{"compound": "RbCaAs", "space_group": "#129", "method": "r2SCAN+rVV10", "cell volume [Å³]": 206.3, "number of atoms in the cell": 6}